DFT results

r²SCAN run on LiCu2P2 (I4/mmm, No. 139) finished: cell volume V (Z = 2) = 141.3 Å³
GGA-PBEsol run on MgPd6Ga8 (R-3, No. 148) finished: cell volume V (hexagonal axes) = 727.8 Å³, number of formula units Z = 3
GGA-PBE run on Tb2CoAl10 (I4/mmm, No. 139) finished: cell volume V (Z = 2) = 490.6 Å³
PET-OMat-S (machine-learned potential) run on Nb2Fe7 (Fmmm, No. 69) finished: cell volume V = 455.8 Å³, number of formula units Z = 4
rVV10 run on L12 TiRh3 finished: cell volume V = 58.36 Å³, number of formula units Z = 1
r²SCAN run on KHf2TiN4 (R-3m, No. 166) finished: cell volume V (hexagonal axes) = 304.1 Å³, number of atoms in the cell = 24
HSE06+D3 run on MnPo (F-43m) finished: cell volume V (Z = 4) = 266.6 Å³
r²SCAN run on AlY2Sc (P4/mmm) finished: cell volume V (4 atoms) = 106.3 Å³
r2SCAN+D4 run on Li2LaGa4 (R-3m) finished: cell volume V (hexagonal axes) = 389.6 Å³, number of atoms in the cell = 21, volume per atom = 18.55 Å³
r2SCAN+rVV10 run on ZrTaSe4 (P2/m, No. 10) finished: cell volume V (Z = 1) = 141.9 Å³, volume per atom = 23.65 Å³
r²SCAN run on orthoferrite YbFO (Pnma, No. 62) finished: cell volume V (Z = 4) = 218.8 Å³
r²SCAN run on InCuS2 (P3m1, No. 156) finished: cell volume V = 77.28 Å³, number of formula units Z = 1, volume per atom = 19.32 Å³